monoclinic MnPdO₄ (C2/m), sheet, 1 layer by r2SCAN (remark: not the ground state) -> E_vac − E_CBM 6.57 eV
orthorhombic Ti₅WAlSnO (Pmn2₁) by PBEsol -> rigidity modulus 69 GPa, tensile modulus 181 GPa
tetragonal indium phosphate (InPO₄) (I-4) by r2SCAN -> m*_DOS (electrons) 0.61 m_0, effective conduction band density of states (300 K) 1.2e+19 cm⁻³, energy of the next conduction band above the lowest one 4.60 eV, effective mass of holes 7.1 m_0, m_dh* 24 m_0, valence band effective density of states N_v at 300 K 2.9e+21 cm⁻³
GeSb2Se4 (R-3m) by r2SCAN+rVV10 -> energy above the hull (EAH) 30 meV/atom, E_coh per atom 3.17 eV per atom, ρ 5.85 g/cm3, formation energy with SOC -0.239 eV per atom